First-principles data

C$_{11}$H$_{7}$NO$_{2}$ (P$\bar{1}$) | r²SCAN+rVV10 | mean atoms-in-molecules (AIM) charge on C: 0.25 e | mean atoms-in-molecules (AIM) charge on O: -1.18 e | mean atoms-in-molecules (AIM) charge on N: -1.30 e
AcBiCa$_{2}$O$_{6}$ (R3) | r2SCAN meta-GGA | mean atoms-in-molecules (AIM) charge on Ca: 1.59 e | mean atoms-in-molecules (AIM) charge on Bi: 2.54 e | mean atoms-in-molecules (AIM) charge on Ac: 2.27 e | mean atoms-in-molecules (AIM) charge on O: -1.33 e
MgZrSn (Pnma) | r2SCAN meta-GGA | Zr 4d PDOS per atom integrated over occupied states: 3.3 | centroid of the occupied Zr 4d PDOS (E$_{F}$ = 0): -1.76 eV | Sn 5s PDOS per atom integrated over occupied states: 1.5 | centroid of the occupied Sn 5s PDOS (E$_{F}$ = 0): -8.34 eV | Sn 5p PDOS per atom integrated over occupied states: 3.6 | centroid of the occupied Sn 5p PDOS (E$_{F}$ = 0): -3.03 eV
BiCrFO$_{4}$ (C2/m) | r2SCAN meta-GGA | frequency of the strongest IR mode: 794 cm⁻¹ | highest infrared intensity among the vibrational modes: 2136 km/mol | total integrated IR intensity: 7250 km/mol | highest polar LO phonon frequency: 1043 cm⁻¹
TiPtCuAl (F-43m) | DFT-LDA | theoretical band gap: 0.0 eV
Mn$_{2}$RhTi$_{3}$ (P4/mmm) | r²SCAN with spin–orbit coupling | magnetic anisotropy constant K: -0.028 MJ/m³ | spin magnetisation: 0.09 T
wurtzite aluminum arsenide, silicon-for-aluminum substitution, in the growth regime where the defect forms most readily | r²SCAN with HSE06 band edges | formation energy in the +1 charge state with the Fermi level at the valence band maximum: -0.60 eV | formation energy in the 0 charge state with the Fermi level at the valence band maximum: 1.44 eV | formation energy in the -1 charge state with the Fermi level at the valence band maximum: 3.51 eV | formation energy in the -2 charge state with the Fermi level at the valence band maximum: 6.47 eV
C$_{17}$H$_{15}$ClO (P$\bar{1}$) | r²SCAN+rVV10 shifted to the HSE06 gap | lowest photon energy with direct absorption coefficient α$_{dir}$ ≥ 10 μm⁻¹: 3.20 eV | optical absorption coefficient for vertical transitions at a wavelength of 589 nm: 0.00 per μm | ideal solar cell efficiency for a 0.5 μm thick absorber with direct absorption only: 4.2 %